First-principles data

## amorphous Ta53Zr47
DFT-r2SCAN results
remark: a learned potential made the glass; some cells are partly ordered
Kubo-Greenwood resistivity at room temperature: 140 μΩ·cm